Computed values

formula, space group, method, result
Ti4Mo5, C2/m, r²SCAN, mean Bader basin volume V_Bader of Ti 10.8 Å³; mean Bader basin volume V_Bader of Mo 19.9 Å³
Rb6VP4, P63mc, r2SCAN+rVV10, mean Bader basin volume V_Bader of Rb 30.4 Å³; mean Bader basin volume V_Bader of V 11.4 Å³; mean Bader basin volume V_Bader of P 42.8 Å³